Simulation summary

## La6Mg23Ru (Fm-3m)
r2SCAN results
DOS at EF: 0.66 per eV per atom

## GeHoSn (Cmcm)
r2SCAN results
Drude plasma frequency: 5.38 eV
rms band velocity at the Fermi level: 8.15 ×10⁵ m/s
bulk resistivity × electron mean free path: 15.0 ×10⁻¹⁶ Ω m²
ωp,min: 3.52 eV
ωp,max: 6.69 eV
ρλ along the most favorable axis: 10.2 ×10⁻¹⁶ Ω m²

## Ag2Mg4Pd (R-3m)
r2SCAN results
free-carrier plasma energy without interband screening: 6.11 eV
lowest unscreened intraband plasma energy over electric-field directions: 5.29 eV
position of the lowest plasmon resonance: 8.92 eV
localized surface plasmon resonance quality factor −ε1/ε2 at 633 nm: 2.1
solar absorptivity of the opaque material: 23 %
luminous transmittance of a 10 nm thick film: 41 %

## Ag2Ca8Sn (C2/m)
r2SCAN results
ε2^inter(0.5 eV): 62
ε2^inter(0.75 eV): 48
ε2^inter(1 eV): 37
ε2^inter(1.25 eV): 23
ε2^inter(1.5 eV): 18
ε2^inter(2 eV): 9.4

## (XeF2)(N2O4) (P-1)
r²SCAN+rVV10 results
elastic stiffness constant C45: 1.6 GPa
elastic stiffness constant C46: 0.6 GPa
elastic stiffness constant C56: -4.3 GPa

## (100)-oriented AlC4V4 surface (I4/m)
PBEsol results
work function: 4.32 eV

## AuGe2La6 (Immm)
r2SCAN results
(ρλ)_max (worst transport axis): 52.0 ×10⁻¹⁶ Ω m²
charge-current spin polarization Pj: -10 %

## NbRuTa2Zr2 (C2/m)
PET-OMat-S (machine-learned potential) results
frequency of the lowest Γ-point optical mode (negative values denote imaginary frequencies): 92.05 1/cm